NaSi2N3 [Cmc2_1]
functional: r2SCAN
unit cell volume: 253.0 Å³
number of atoms in the cell: 24

VPd2Au [P4/mmm]
functional: SevenNet-0 (machine-learned potential)
unit cell volume: 61.53 Å³
number of atoms in the cell: 4